Calculated properties

Crystal; Space group; measured; Theory; Remark; Result
ReO3 (rhenium trioxide); P6/mmm; ReO3 (cubic, Pm-3m): density 7.424 g/cm³ (293 K, X-ray density); r2SCAN meta-GGA; -; "crystal density 9.471 g/cm3; mean nearest-neighbour distance 1.961 Å; lattice parameter along the a axis 3.569 Å; unit-cell parameter c 3.722 Å; ⟨d⟩ from the Re site to its 8 NNs 2.011 Å"
MgNb2RuSe6; C2/m; -; r2SCAN meta-GGA; -; "crystal density 6.00 g/cm3; signed distance to the hull of all other phases (positive above) 80 meV per atom; cohesive energy 4.51 eV/atom"
GaNbO4 (gallium niobate); I-4; -; r2SCAN meta-GGA; -; "crystal density 2.516 g/cm3; mean nearest-neighbour distance 1.820 Å; lattice parameter along the a axis 5.957 Å; unit-cell parameter c 8.430 Å; minimum nearest-neighbour distance for Ga 1.817 Å"
Ba2InAsSe5; Cmc21; -; r2SCAN+rVV10; -; crystal density 5.49 g/cm3
Hf8Cu5Pb2; P4/mmm; -; r2SCAN meta-GGA; -; "crystal density 12.22 g/cm3; signed distance to the hull of all other phases (positive above) 56 meV per atom; cohesive energy 5.19 eV/atom; Fermi-level density of states 0.58 per eV per atom"
Ni2Ir3Ge3; Pbam; -; DFT (PBEsol); -; "crystal density 13.97 g/cm3; signed distance to the hull of all other phases (positive above) 142 meV per atom; Fermi-level density of states 0.64 per eV per atom"
BaAl2C2; Amm2; -; r2SCAN meta-GGA; -; "crystal density 4.38 g/cm3; signed distance to the hull of all other phases (positive above) 58 meV per atom; cohesive energy 5.06 eV/atom"
amorphous Hf90Al10 oxynitride with 50% N; -; -; r2SCAN+rVV10; a learned potential made the glass; volumetric mass density 9.51 g/cm3